First-principles data

| Formula | Space group | Functional | Magnetic moment [μB/formula unit] |
|---|---|---|---|
| monoclinic PO2 | Cm | r2SCAN | 0.00 |